* Sc2Sn (I4/mmm): PBEsol electronic density of states near the Fermi level (within about 0.2 eV) 1.695 states/eV per atom, average vF 2.210 10⁵ m/s